First-principles data

compound & method & correlation energy U of the defect center [eV] & E$_{b}$ [eV] \\
\hline
threefold vacancy beside Mg in HfO2 at Δμ(O) = −2 eV & r²SCAN (Freysoldt) & 0.739 & 1.77 \\